Calculated properties

CaW2O10P2 in No. 70 / r2SCAN+U / magnetic moment per atom: 0.00 μ_B/atom
SrY2ZnO5 in Imm2 / DFT-r2SCAN / magnetic moment per atom: 0.00 μ_B/atom
Sn3Zr5S in No. 193 / DFT-r2SCAN / magnetic moment per atom: 0.00 μ_B/atom
WIr3Co2 in C2/m, -2.25% uniaxial strain along [001] / DFT-PBEsol (remark: doubtful) / magnetic moment per atom: 0.36 μ_B/atom
Nb2Ba3O7 in No. 139 / DFT-r2SCAN / magnetic moment per atom: 0.00 μ_B/atom
IrSc2O5 in No. 9 / DFT-r2SCAN (remark: the magnetic order is undecided) / magnetic moment per atom: 0.05 μ_B/atom
Cu2Nb in No. 227 / DFT-r2SCAN (remark: doubtful: a missing or small moment may come from starting with too little spin, or none) / magnetic moment per atom: 0.00 μ_B/atom
CoTmGe in No. 62 / DFT-r2SCAN (remark: 4f moments left out) / magnetic moment per atom: 0.00 μ_B/atom
Cu3BaTe3 in No. 176 / r2SCAN+rVV10 / magnetic moment per atom: 0.00 μ_B/atom
α-CuNa2P2O7 / r2SCAN+U / magnetic moment per atom: 0.08 μ_B/atom
RhClF8 in No. 2 / r2SCAN+rVV10 / magnetic moment per atom: 0.00 μ_B/atom
Hg4Pd5Ni in No. 123 / DFT-r2SCAN (remark: the magnetic order is undecided) / magnetic moment per atom: 0.10 μ_B/atom
Cu2NiFe in No. 119 / DFT-PBEsol / magnetic moment per atom: 0.85 μ_B/atom
Mo3N4 in No. 150 / DFT-r2SCAN (remark: the magnetic order is undecided) / magnetic moment per atom: 0.06 μ_B/atom
Co6Rh3Pd in No. 38 / BEEF-vdW / magnetic moment per atom: 1.16 μ_B/atom
ZnBaOSe in No. 63 / r2SCAN+rVV10 / magnetic moment per atom: 0.00 μ_B/atom
SnCr3O8 in No. 3 / DFT (LDA) / magnetic moment per atom: 0.50 μ_B/atom
TcFe2Br8 in No. 12 / r2SCAN+U+rVV10 / magnetic moment per atom: 0.00 μ_B/atom
Mg7Ge2Bi2 in No. 115 / DFT-HSE06 / magnetic moment per atom: 0.00 μ_B/atom
Lu2GeO5 in Pnnm / r2SCANh / magnetic moment per atom: 0.00 μ_B/atom
PdRhCo2 in No. 123 / DFT-r2SCAN / magnetic moment per atom: 1.38 μ_B/atom
Zn2FeV3O11 in P-1 / r2SCAN+U / magnetic moment per atom: 0.00 μ_B/atom
Mo2TlO2Cl7 in No. 59 / r2SCAN+U+rVV10 / magnetic moment per atom: 0.00 μ_B/atom
SnCaN2 in No. 166 / DFT-r2SCAN / magnetic moment per atom: 0.00 μ_B/atom